Simulation summary

Q: What does rev-vdW-DF2 give for a neutral W-on-Mo antisite (site 1 of 2) in WMo3Se6Te2 (P-6m2) (36-atom supercell, referenced to the pure elements) (remark: doubtful: it includes the strain energy of another functional's geometry)?
A: The formation energy E_f is 0.38 eV.

Q: What does r2SCAN give for a neutral vacant Cr site in Cr5B2P (I4/mcm) (Wyckoff position 16l (0.17, 0.67, 0.14), in the Cr-rich limit)?
A: The formation energy E_f is 1.52 eV.